Calculated properties

CuAg [I41/amd]
functional: r2SCAN+SOC
unit cell volume (8 atoms): 115.4 Å³
volume per atom: 14.43 Å³

Zn2STe [No. 115]
functional: PET-OMAD-S (machine-learned potential)
unit cell volume (4 atoms): 93.48 Å³

Hf2TiS3 [No. 190]
functional: mBEEF
unit cell volume: 194.2 Å³
number of atoms in the cell: 12

RhTh3Te2 [No. 12]
functional: r2SCAN+rVV10
unit cell volume (Z = 4): 725.8 Å³

Rh4V3Ge6 [No. 139]
functional: DFT-PBE
unit cell volume: 405.3 Å³
number of atoms in the cell: 26

Rb2BeF4 (rubidium fluoroberyllate) [No. 164]
functional: DFT-PBE
unit cell volume (14 atoms): 268.1 Å³

Sr2Au2ZnSi5 [No. 38]
functional: DFT-r2SCAN
unit cell volume: 394.5 Å³
number of atoms in the cell: 20
volume per atom: 19.72 Å³

TaNbMo2Se8 [No. 8]
functional: r2SCAN+D3(BJ)
unit cell volume (24 atoms): 509.7 Å³

InGaNSb [No. 17]
functional: MACE-MPA-0 (machine-learned potential)
remark: doubtful: it relaxed to a cell whose proportions differ from the given one's by over 8%
unit cell volume: 173.9 Å³
number of formula units Z: 2
volume per atom: 21.74 Å³

H4MgCdO4 [No. 1]
functional: optB86b-vdW
unit cell volume: 89.37 Å³
number of formula units Z: 1

Zn3VN3 [No. 194]
functional: PET-OMAD-S (machine-learned potential)
unit cell volume (14 atoms): 166.4 Å³

HfAuLi2 [No. 216]
functional: SCAN
unit cell volume: 259.6 Å³
number of atoms in the cell: 16

L12 NiPt3 [No. 221]
functional: DFT (LDA)
unit cell volume (4 atoms): 54.72 Å³

Cd3Zn2S3TeSe [No. 1]
functional: Stillinger-Weber (force field)
unit cell volume: 498.0 Å³
number of formula units Z: 2

YLa3O6 [No. 148]
functional: DFT-r2SCAN
unit cell volume (hexagonal axes): 529.0 Å³
number of formula units Z: 3
volume per atom: 17.63 Å³

Pr3Sn [No. 221]
functional: SevenNet-0 (machine-learned potential)
unit cell volume (Z = 1): 125.5 Å³
volume per atom: 31.37 Å³

CoPtCuAl6 [P4mm]
functional: DFT-PBEsol
unit cell volume: 143.3 Å³
number of atoms in the cell: 9
volume per atom: 15.92 Å³

Cs2PtHg [No. 225]
functional: r2SCAN+rVV10
unit cell volume: 565.0 Å³
number of formula units Z: 4

TaNbN2 [Pmm2]
functional: DFT-HSE06
unit cell volume: 85.38 Å³
number of formula units Z: 2

YTaSi2 [No. 26]
functional: MACE-MPA-0 (machine-learned potential)
unit cell volume: 143.7 Å³
number of atoms in the cell: 8

BaCeN2 [No. 129]
functional: DFT-r2SCAN
unit cell volume: 167.1 Å³
number of atoms in the cell: 8

Hf2ZrSiO8 [No. 121]
functional: DFT-PBEsol
unit cell volume: 251.2 Å³
number of formula units Z: 2

Cr3Fe3Ga2C2 [No. 115]
functional: DFT-PBE
unit cell volume (Z = 1): 112.0 Å³

PbCl2 (plumbous chloride) [No. 225]
functional: DFT-PBEsol
unit cell volume (12 atoms): 330.4 Å³

Cs4Ta2Ni3Zn2As7 [No. 1]
functional: r2SCAN+rVV10
unit cell volume (Z = 2): 910.8 Å³

Si2GeO6 [Cm]
functional: rigid-ion Morse (force field)
unit cell volume: 164.4 Å³
number of atoms in the cell: 18
volume per atom: 9.136 Å³

delafossite copper indium oxide [No. 166]
functional: DFT-PBEsol
unit cell volume (hexagonal axes, Z = 3): 163.6 Å³

HfTiIn [No. 129]
functional: optB88-vdW
unit cell volume: 128.3 Å³
number of atoms in the cell: 6

Ba3Al2Si2 [Immm]
functional: DFT-PBEsol
unit cell volume: 422.4 Å³
number of formula units Z: 2

Cs2CeBr6 [No. 164]
functional: DFT-PBEsol
unit cell volume: 328.8 Å³
number of atoms in the cell: 9

Hf3CuZn2 [P4/mmm]
functional: DFT-PBEsol
unit cell volume: 101.8 Å³
number of formula units Z: 1

TaNb4 [No. 87]
functional: DFT-r2SCAN
unit cell volume: 180.0 Å³
number of formula units Z: 2